Calculated properties

Crystal & Space group & Theory & Result \\
\hline
WN2 & P6422 & DFT (r2SCAN) & elastic stiffness constant C11 148 GPa; elastic stiffness constant C12 84.4 GPa; elastic stiffness constant C13 96.9 GPa; elastic stiffness constant C33 159 GPa; elastic stiffness constant C44 13.7 GPa \\
La2Pd4As3P & P-4m2 & DFT (r2SCAN) & elastic stiffness constant C11 172 GPa; elastic stiffness constant C12 88.3 GPa; elastic stiffness constant C13 94.3 GPa; elastic stiffness constant C33 185 GPa; elastic stiffness constant C44 47.4 GPa; elastic stiffness constant C66 31.9 GPa \\
Pd9Pt2Zn & P4/mmm & DFT (r2SCAN) & elastic stiffness constant C11 236 GPa; elastic stiffness constant C12 173 GPa; elastic stiffness constant C13 169 GPa; elastic stiffness constant C33 235 GPa; elastic stiffness constant C44 76.7 GPa; elastic stiffness constant C66 86.9 GPa \\
F12MnTa2 & P-1 & r2SCAN+U+rVV10 & elastic stiffness constant C44 17.5 GPa; elastic stiffness constant C55 19.9 GPa; elastic stiffness constant C66 12.1 GPa; elastic stiffness constant C14 -4.2 GPa; elastic stiffness constant C15 -1.4 GPa; elastic stiffness constant C16 0.8 GPa \\
La6BiP2S3 & C2/m & r2SCAN+rVV10 & elastic stiffness constant C11 165 GPa; elastic stiffness constant C12 27.2 GPa; elastic stiffness constant C13 30.3 GPa; elastic stiffness constant C22 132 GPa; elastic stiffness constant C23 70.3 GPa; elastic stiffness constant C33 124 GPa \\
Mg2CuGa6 & C2/m & DFT (r2SCAN) & elastic stiffness constant C46 -6.2 GPa \\
Ir2RhW & Ama2 & DFT (r2SCAN) & elastic stiffness constant C44 206 GPa; elastic stiffness constant C55 160 GPa; elastic stiffness constant C66 168 GPa \\
Ga2Mg4Pd & Cmmm & DFT (r2SCAN) & elastic stiffness constant C44 60.5 GPa; elastic stiffness constant C55 38.4 GPa; elastic stiffness constant C66 52.8 GPa \\
BeTe2Zn & Pna2_1 & r2SCAN+rVV10 & elastic stiffness constant C11 102 GPa; elastic stiffness constant C12 37.8 GPa; elastic stiffness constant C13 25.1 GPa; elastic stiffness constant C22 104 GPa; elastic stiffness constant C23 25.7 GPa; elastic stiffness constant C33 123 GPa \\
Sc5ZrPt4 & P4/mmm & DFT (r2SCAN) & elastic stiffness constant C11 180 GPa; elastic stiffness constant C12 100 GPa; elastic stiffness constant C13 94.2 GPa; elastic stiffness constant C33 145 GPa; elastic stiffness constant C44 55.5 GPa; elastic stiffness constant C66 47.1 GPa \\
In4MgSn5 & P4/mmm & DFT (r2SCAN) & elastic stiffness constant C11 49.0 GPa; elastic stiffness constant C12 43.3 GPa; elastic stiffness constant C13 41.0 GPa; elastic stiffness constant C33 82.8 GPa; elastic stiffness constant C44 0.6 GPa; elastic stiffness constant C66 24.8 GPa \\
Mg8Ni2Pt & C2/m & DFT (r2SCAN) & elastic stiffness constant C46 1.4 GPa \\
La4NSbSi & Cmcm & r2SCAN+rVV10 & elastic stiffness constant C11 113 GPa; elastic stiffness constant C12 55.1 GPa; elastic stiffness constant C13 31.8 GPa; elastic stiffness constant C22 95.8 GPa; elastic stiffness constant C23 49.5 GPa; elastic stiffness constant C33 116 GPa \\
Ti2VS6 & P-1 & r2SCAN+rVV10 & elastic stiffness constant C45 -4.3 GPa; elastic stiffness constant C46 15.8 GPa; elastic stiffness constant C56 -5.3 GPa \\
GaTe6Y3 & Cmc2_1 & r2SCAN+rVV10 & elastic stiffness constant C44 15.2 GPa; elastic stiffness constant C55 19.9 GPa; elastic stiffness constant C66 19.3 GPa \\
CRh3Y & Pm-3m & DFT (r2SCAN) & elastic stiffness constant C11 326 GPa; elastic stiffness constant C12 157 GPa; elastic stiffness constant C44 80.4 GPa \\